| Formula | Space group | Case | Method | Remark | Result |
|---|---|---|---|---|---|
| Ni5SiAs | P4/mmm | on the lattice of Ni5GaAs | AM05 | - | density of states within about 0.2 eV of the Fermi energy 0.613 states/eV per atom |
| NSn2Zn | P63/mmc, #194 | - | MS0 | doubtful | density of states within about 0.2 eV of the Fermi energy 0.368 states/eV per atom |
| RuPt3 | Pm-3m | - | PBEsol+SOC | - | density of states within about 0.2 eV of the Fermi energy 1.538 states/eV per atom |
| C4HfPZr4 | I4/mmm, #139 | - | N12 | - | density of states within about 0.2 eV of the Fermi energy 0.206 states/eV per atom |
| MoP2 (molybdenum diphosphide) | Cmc21, #36 | (100) biaxial strain, ε = -2% | r²SCAN+rVV10 | - | density of states within about 0.2 eV of the Fermi energy 0.172 states/eV per atom; elastic strain energy 16.00 meV atom⁻¹; direction-averaged in-plane stress σip (positive for tension) -8.853 GPa |
| BaCa8Sr4 | C2/m, #12 | (100) facet, t_film = 12.6 Å | HSE06 | - | density of states within about 0.2 eV of the Fermi energy 1.026 states/eV per atom |
| TaNb6Mo2 | C2/m | (001) surface, 9.2 Å film | r2SCAN | - | density of states within about 0.2 eV of the Fermi energy 0.987 states/eV per atom |
| FeGe2MnY | I-4m2, #119 | (001) biaxial strain, ε = +0.75% | HISS | - | density of states within about 0.2 eV of the Fermi energy 0.324 states/eV per atom; near-EF spin polarization -23.32 %; highest spin moment of any atom 3.783 μ_B |
| YZrN2 | R-3m | - | MS0 | - | density of states within about 0.2 eV of the Fermi energy 0.231 states/eV per atom; Fermi-surface average of vF 8.434 10⁵ m/s |
| BiNbTiV | I4/mmm, #139 | (100) biaxial strain, ε = -0.5% | r2SCAN | - | density of states within about 0.2 eV of the Fermi energy 0.715 states/eV per atom; elastic strain energy 0.775 meV atom⁻¹; direction-averaged in-plane stress σip (positive for tension) -1.294 GPa |
| CuScSi | P63/mmc, #194 | +1.6% biaxial strain parallel to (0001), zero out-of-plane strain | r²SCAN-L | - | density of states within about 0.2 eV of the Fermi energy 0.398 states/eV per atom; elastic strain energy 6.750 meV atom⁻¹; direction-averaged in-plane stress σip (positive for tension) 4.673 GPa |
| Ni3Sb | P63/mmc, #194 | at 15 gigapascals | PBEsol | - | density of states within about 0.2 eV of the Fermi energy 0.697 states/eV per atom |
| AlB2-type zirconium diboride | - | (10-10) biaxial strain, ε = +1% | MS1 | - | density of states within about 0.2 eV of the Fermi energy 0.102 states/eV per atom; elastic strain energy 3.606 meV atom⁻¹; direction-averaged in-plane stress σip (positive for tension) 5.752 GPa |
| Mo2N | I41/amd | - | PBEsol | - | density of states within about 0.2 eV of the Fermi energy 0.679 states/eV per atom |
| GeV6W | Pm-3, #200 | - | LDA | - | density of states within about 0.2 eV of the Fermi energy 0.815 states/eV per atom |
| ordered Zn0.5Cd0.5O | P4/mmm, #123 | +2.4% axial strain in the [001] direction | LDA | - | density of states within about 0.2 eV of the Fermi energy 0.085 states/eV per atom |